Simulation summary

MgHgGe2As4 (I-4), +2.4% uniaxial strain along [001]; DFT-PBEsol; total energy per atom referenced to zero strain 1.899 meV/atom; uniaxial stress σ (positive in tension) 1.030 GPa
CoFeSi (Pnma, #62), +1.2% equibiaxial strain in (010); MACE-MPA-0 (machine-learned potential); total energy per atom referenced to zero strain 2.909 meV/atom; average in-plane normal stress (+ tensile, − compressive) 3.379 GPa